Computed values

TiNbTa8Mo2 [P-1] by OFR2 (remark: doubtful: it includes the strain energy of another functional's geometry) -> ΔH_mix relative to NbTa4Mo (C2/m) and TiTa4Mo (C2/m) 1.335 meV atom⁻¹